Calculated properties

Within r²SCAN, SrGaAlO₄ (space group P2₁, #4) is found to have an atomic volume of 14.1 A^3/atom.